Calculations on K₂Ag₄Fe₂O₅ (P2₁/c) with PBE+U yield a cell volume V of 474.8 Å³ and a number of formula units Z of 2.